Computed values

compound & symmetry & method & remark & result \\
\hline
Heusler Mn₂VAl & - & DFT (PBE) & - & cell volume (Z = 4) 196.3 Å³; volume per atom 12.27 Å³ \\
YPd6Ga & P4/mmm & AM05 & - & cell volume 124.1 Å³; number of formula units Z 1 \\
delta-AuSn & P63/mmc & DFT (PBEsol) & - & cell volume (4 atoms) 90.06 Å³; volume per atom 22.52 Å³ \\
NbPdGe & P-62m & optB88-vdW & - & cell volume 147.0 Å³; number of formula units Z 3 \\
BaPtSc₂S₆ & P-1 & r²SCAN+rVV10 & - & cell volume 507.6 Å³; number of atoms in the cell 20 \\
Pb₃Zn₂Te₅ & R-3m & r2SCAN meta-GGA & - & cell volume (hexagonal axes, 30 atoms) 899.9 Å³ \\
K₂MnH₅ & P4/mmm & r2SCAN meta-GGA & not the ground state; doubtful: it relaxed to a cell whose proportions differ from the given one's by over 8% & cell volume (8 atoms) 128.8 Å³; volume per atom 16.10 Å³ \\
Fe₂Mn & P-3m1 & MEAM (force field) & not the ground state & cell volume (3 atoms) 35.95 Å³; volume per atom 11.98 Å³ \\
Ba₂Ta₁₅O₃₂ & R-3 & r2SCAN meta-GGA & - & cell volume (hexagonal axes) 1876 Å³; number of formula units Z 3 \\
WC-type VN & P-6m2 & DFT (PBE) & - & cell volume 17.20 Å³; number of atoms in the cell 2; volume per atom 8.598 Å³ \\
MnCrI₅ & C2/m & r²SCAN+U & - & cell volume (28 atoms) 1034 Å³ \\
GaAl₂As₃ & P6₃mc & r2SCAN meta-GGA & - & cell volume (12 atoms) 274.2 Å³ \\
ZrVN₂ & Pmmm & SevenNet-0 (machine-learned potential) & - & cell volume (Z = 1) 43.26 Å³ \\
Ni5Al & P-62m & r2SCAN meta-GGA & - & cell volume (Z = 1) 64.99 Å³ \\
Gd₃Ag₃Si₂Ge & P-62m & HSE06 hybrid DFT & - & cell volume (9 atoms) 187.8 Å³; volume per atom 20.86 Å³ \\
indium telluride chloride & P2₁3 & r²SCAN+rVV10 & - & cell volume (Z = 4) 388.0 Å³ \\